Crystal	Symmetry	Functional	Remark	Total spin moment [μB per formula unit]
Nd1 O2	C2/m, #12	r2SCAN meta-GGA	other calculations of this phase find no net moment	3.0
Th2SnPo	R-3m	r2SCAN meta-GGA	-	0.00
Au1 Co3	P3, #143	r2SCAN meta-GGA	-	5.5
TiCo2Se3	P21/m	r2SCAN meta-GGA	other calculations of this phase find no net moment	3.78
Hg3ZnSe4	I-42m	HSE06 hybrid DFT	-	0.00
Ga1 Lu1 O1	C2/c, #15	r2SCAN meta-GGA	-	0.00
Co1 Cu3 La4	P4/mmm, #123	r2SCAN meta-GGA	-	0.00
Ca2 Fe1 O6 Ti1	P21/c, #14	DFT (PBE)	-	2.0